{"compound": "Bi3RbCs", "space_group": "Fmmm", "method": "DFT-LDA", "remark": "doubtful: it includes the strain energy of another functional's geometry", "formation energy [eV per atom]": -0.33}